According to r²SCAN, NiPdTe<sub>2</sub> (P-1) has an absorption cross section per unit volume of a small sphere in water from 400 to 700 nm of 28 μm²/μm³ and an absorption cross section per unit volume of a small sphere in water from 700 to 1350 nm of 5.7 μm²/μm³.

At the AM05 level, CHfN<sub>2</sub>Ti<sub>6</sub>Zr<sub>2</sub> (Cm) shows an E<sub>form</sub> of -0.95 eV per atom.

At the HSE level, Na15Sn4ReO18F2 (P-1) shows a computed direct gap E<sub>g</sub>^dir of 3.92 eV and a computed SOC-corrected band gap of 3.76 eV.

According to r²SCAN, güggenite (Cu<sub>2</sub>MgO<sub>3</sub>) (at T = 300 K) has a median free path ℓ of the phonons that carry heat of 88 nm, a median speed of heat-carrying phonons of 3.4 km/s and a median phonon scattering time for heat-carrying modes of 26 ps.

According to PBE0, B at the Al position paired with a N self-interstitial in w-AlN has a binding energy of the complex ((B<sub>Al</sub>-N<sub>i</sub>) (q = +3) from B<sub>Al</sub> (q = +1) + N<sub>i</sub> (q = +2), energy released on pairing) of 1.73 eV, a binding energy of the complex ((B<sub>Al</sub>-N<sub>i</sub>) (q = +2) from B<sub>Al</sub> (q = +1) + N<sub>i</sub> (q = +1), energy released on pairing) of 1.87 eV, a binding energy of the complex ((B<sub>Al</sub>-N<sub>i</sub>) (q = +1) from B<sub>Al</sub> (q = 0) + N<sub>i</sub> (q = +1), energy released on pairing) of 1.15 eV, a binding energy of the complex ((B<sub>Al</sub>-N<sub>i</sub>) (q = 0) from B<sub>Al</sub> (q = 0) + N<sub>i</sub> (q = 0), energy released on pairing) of 1.74 eV and a binding energy of the complex ((B<sub>Al</sub>-N<sub>i</sub>) (q = -1) from B<sub>Al</sub> (q = 0) + N<sub>i</sub> (q = -1), energy released on pairing) of 1.70 eV.

At the r²SCAN level, YSc2InN4 (P2/m) shows an E<sub>form</sub> of -1.56 eV per atom.

At the HSE12+SOC level, the BCuHg<sub>2</sub>S<sub>4</sub> (100) surface (I-4) (5.4-Å-thick slab) shows a surface ionization energy of 6.36 eV.

According to r²SCAN, Au<sub>2</sub>GaSn<sub>8</sub> (C2/m) has an atomic volume of 26.1 Å3/atom.

According to r²SCAN, Ba<sub>6</sub>CuPd (P-31c) has a second-order elastic constant C<sub>11</sub> of 22.0 GPa, a second-order elastic constant C<sub>12</sub> of 7.6 GPa, a second-order elastic constant C<sub>13</sub> of 6.2 GPa, a second-order elastic constant C<sub>33</sub> of 25.9 GPa, a second-order elastic constant C<sub>44</sub> of 4.8 GPa and a second-order elastic constant C<sub>15</sub> of -0.2 GPa.

At the r²SCAN level, Ag<sub>2</sub>As<sub>2</sub>KNa<sub>3</sub> (Pm) shows a potassium electric field gradient (V<sub>zz</sub>) of -1.37 ×10²¹ V/m², an EFG asymmetry parameter η at the K site of 0.18, a K quadrupolar coupling constant C<sub>Q</sub> (absolute value) of 2.00 MHz, a highest-frequency K NQR line of 1.00 MHz, a silver electric field gradient (V<sub>zz</sub>) of -19.9 ×10²¹ V/m² and an EFG asymmetry parameter η at the Ag site of 0.34.

At the r²SCAN+rVV10 level, P63/mmc WSe2(0001) on R-3m CdCN2(01-12) shows a work of interfacial separation of 0.37 J/m2, a smallest cross-interface atomic separation of 3.11 Å and an interface dipole of -0.09 eV.

At the HSE06 + spin-orbit coupling level, holes in tetragonal ClLaO shows a thermoelectric power at 300 K and a carrier density of 1e+18 cm⁻³ of 664 uV/K, a thermoelectric power at 300 K and a carrier density of 1e+19 cm⁻³ of 469 uV/K, a thermoelectric power at 300 K and a carrier density of 1e+20 cm⁻³ of 291 uV/K and a thermoelectric power at 300 K and a carrier density of 1e+21 cm⁻³ of 146 uV/K.

At the r²SCAN level, ZnSc2GeO6 (R3) (at 300 K) shows a phonon frequency at which cumulative κ<sub>lat</sub> reaches 50% of the total of 64 cm⁻¹ and a phonon frequency at which cumulative κ<sub>lat</sub> reaches 90% of the total of 201 cm⁻¹.

According to r²SCAN, AuCuSiTe<sub>3</sub> (Cm) has an atomic volume of 27.7 Å3/atom.

According to r²SCAN and HSE06, GdO<sub>6</sub>Y<sub>3</sub> (C2) has a highest polar LO phonon frequency of 624 cm⁻¹.

At the r²SCAN level, the C<sub>3</sub>Cl<sub>2</sub>La<sub>3</sub> (100) surface (P2<sub>1</sub>/c) (terminated by Cl over Cl and La) shows a displacement of surface chlorine atoms away from the middle of the slab of -0.10 Å.